Computed values

Calculations on holes in SrSnV₂O₈ (space group C2/c, No. 15) with r2SCAN + SOC yield a Seebeck coefficient at 300 K (doping 1e+18 per cm³) of 702 μV/K, a Seebeck coefficient at 300 K (doping 1e+19 per cm³) of 503 μV/K, a Seebeck coefficient at 300 K (doping 1e+20 per cm³) of 308 μV/K and a Seebeck coefficient at 300 K (doping 1e+21 per cm³) of 129 μV/K.

With r2SCAN+rVV10, we obtain for BiRu₂O₅ (space group P1̄, No. 2) a largest atomic moment of 0.26 μB, a magnetisation of 0.00 T and a size of the spin polarisation at Fermi level of 0.00 %.

With MACE-MPA-0 (machine-learned potential), we obtain for UGe₃ (space group Pm3̄m, No. 221) a bulk modulus of 119 GPa.

Calculations on TlNiAsBr₆ (space group P312, No. 149) with r2SCAN+U+rVV10 yield a hole mass (in the ab plane) of 2.0 m_e and a hole mass (along c) of 1.7 m_e.

Calculations on electrons in arsenic oxytrifluoride (AsOF₃) (space group P1, No. 1) with HSE06 + SOC yield a Seebeck coefficient at 900 K (doping 1e+18 per cm³) of -601 μV/K, a Seebeck coefficient at 900 K (doping 1e+19 per cm³) of -404 μV/K, a Seebeck coefficient at 900 K (doping 1e+20 per cm³) of -214 μV/K and a Seebeck coefficient at 900 K (doping 1e+21 per cm³) of -75 μV/K.

With r2SCAN+rVV10 shifted to the HSE06 gap, we obtain for RbTiCl₅ (space group Imm2, No. 44) a refractive index at 589 nm (along a) of 1.82, a refractive index at 589 nm (along b) of 1.74 and a refractive index at 589 nm (along c) of 1.74.

With Boltzmann equation in PET-MAD, on a structure that the potential relaxed and DFT didn't, we obtain for ZrTiSi2O8 (space group I-4m2) (temperature: 300) a share of the lattice thermal conductivity that is tunnelling between modes at 300 K by the Boltzmann equation in a learned potential of 4.20 %, a share of the heat-carrying phonons' scattering that is by four-phonon collisions at 300 K by the Boltzmann equation in a learned potential of 4.6 %, a free path beyond which half of the heat is carried at 300 K by the Boltzmann equation in a learned potential of 27.0 nm, a lattice thermal conductivity along a at 300 K by the Boltzmann equation in a learned potential of 10.93 W/(m K), a lattice thermal conductivity along b at 300 K by the Boltzmann equation in a learned potential of 10.93 W/(m K) and a lattice thermal conductivity along c at 300 K by the Boltzmann equation in a learned potential of 12.14 W/(m K).

Calculations on CsAsTeO6 (space group P312) with Boltzmann equation in r2SCAN yield a share of the lattice thermal conductivity that is tunnelling between modes at 300 K by the Boltzmann equation in r2SCAN of 2.06 %, a ratio of the best direction's lattice thermal conductivity to the worst's at 300 K by the Boltzmann equation in r2SCAN of 7.09, a lattice thermal conductivity in its worst direction at 300 K by the Boltzmann equation in r2SCAN of 1.22 W/(m K), a mean width of the phonons, as a share of their frequency, at 300 K by the Boltzmann equation in r2SCAN of 1.12 % and a mean lattice thermal conductivity in r2SCAN at 300 K of 6.2 W/(m K).

Calculations on KCu₂BiCl₆ (space group R3̄, No. 148) with r²SCAN yield an electron effective mass of 0.78 electron masses.

Calculations on SrGeOSe2 (space group P212121) with r²SCAN yield a distance to the next valence band of 0.00 eV.

With r2SCAN+rVV10, we obtain for the KLi₂(OH)₃ (001) surface (space group P2₁/m, No. 11) (outermost layer H, subsurface O) an empty surface states below conduction bottom of 1.09 eV and a tensile surface stress averaged over directions of 0.2 N/m.

With r2SCAN with HSE06 band edges, we obtain for a Ni_Ta center in β-tantalum oxynitride (space group P2₁/c, No. 14) (remark: further charges may be stable) a transition level above valence band (+3/+2) of 0.99 eV, a transition level below conduction band (+3/+2) of 2.14 eV, a transition level above valence band (+2/+1) of 1.35 eV, a transition level below conduction band (+2/+1) of 1.77 eV, a transition level above valence band (+1/-2) of 1.54 eV and a transition level below conduction band (+1/-2) of 1.58 eV.

Calculations on C19H17NaO19Zn3 (space group P1) with r²SCAN yield a r2SCAN gap without the coupling of 3.81 eV.

Calculations on Sr₄Pt₂Bi₅ (space group P2/m, No. 10) with r2SCAN+rVV10 yield an interband ε2 (0.5 eV) of 45, an interband ε2 (0.75 eV) of 43, an interband ε2 (1 eV) of 27, an interband ε2 (1.25 eV) of 20, an interband ε2 (1.5 eV) of 17 and an interband ε2 (2 eV) of 11.

Calculations on holes in InNbO4 (space group P2/c) with HSE06 + SOC yield a Seebeck coefficient at 300 K (doping 1e+18 per cm³) of 676 μV/K, a Seebeck coefficient at 300 K (doping 1e+19 per cm³) of 478 μV/K, a Seebeck coefficient at 300 K (doping 1e+20 per cm³) of 289 μV/K and a Seebeck coefficient at 300 K (doping 1e+21 per cm³) of 148 μV/K.

With GLLB-SC, we obtain for HgZn₃S₄ (space group P3m1, No. 156) (-2% biaxial strain in the (0001) plane) a hole mass (harmonic mean over directions) of 0.547 m_e.

Calculations on Ca4Al2Si2O11 (space group C2) (at 300 K) with r²SCAN yield a lattice thermal conductivity (a) of 3.8 W/(m K), a lattice thermal conductivity (b) of 3.2 W/(m K) and a lattice thermal conductivity (c) of 3.6 W/(m K).

With r²SCAN, we obtain for Mn₆Ga₂C (space group P4/mmm, No. 123) a unscreened plasma energy of free electrons of 3.46 eV, a least unscreened plasma energy over polarisations of 3.30 eV, a lowest plasmon of 16.07 eV, a sunlight absorbed by an opaque piece of 48 %, a daylight through a 10 nm film of 26 % and a width of hyperbolic range of 0.00 eV.

Calculations on the (100) surface of K2PdS2 (space group Pbam) (13.6 Å film) with HISS yield a surface electron affinity of 2.64 eV.

With r²SCAN, we obtain for the BiZnF₆ (101̄0) surface (space group P3̄1c, No. 163) (outermost layer ZnF₂, subsurface 2 F) a tensile surface stress averaged over directions of -0.7 N/m.

With PBEsol, we obtain for YOsH₆ (space group R3̄m, No. 166) a density of states within about 0.2 eV of the Fermi level of 0.336 states/eV per atom, a spin polarisation near the Fermi level of -52.60 %, a shear modulus (Hill average) of 19.62 GPa, a Young's modulus (Hill average) of 54.47 GPa, an elastic constant C11 of 107.1 GPa and an elastic constant C12 of 79.75 GPa.

Calculations on LiSmGe (space group P6̄2m, No. 189) with r2SCAN + SOC (remark: The undoped crystal's own electrons and holes change the coefficient by 10 μV/K or more up to 10²⁰ per cm³ at 300 K, up to 10²⁰ at 600 K and up to 10²¹ at 900 K, and the second set's often at heavier doping and lower temperature too. Those values, of which some even have their sign reversed, hang on the overlap, and on giving electrons and holes the same relaxation time. r2SCAN can close a real gap. In the DFT code and without spin-orbit coupling, HSE06 gives these bands no gap) yield a undoped conductivity over relaxation time (a, 300 K) of 2.5 ×10¹⁸ per Ω m s, a undoped conductivity over relaxation time (a, 600 K) of 4.7 ×10¹⁸ per Ω m s, a undoped conductivity over relaxation time (a, 900 K) of 6.7 ×10¹⁸ per Ω m s, a undoped conductivity over relaxation time (c, 300 K) of 14 ×10¹⁸ per Ω m s, a undoped conductivity over relaxation time (c, 600 K) of 27 ×10¹⁸ per Ω m s and a undoped conductivity over relaxation time (c, 900 K) of 40 ×10¹⁸ per Ω m s.

Calculations on PrCdGa (space group P6̄2m, No. 189) with r²SCAN yield a bulk modulus of 66 GPa.

Calculations on Im-3m Ta(100) on I4/mcm Hf2Si(001) with r2SCAN+rVV10 yield a work of separation of 4.84 J/m², a shortest distance across of 2.61 Å and a contact potential of -0.84 eV.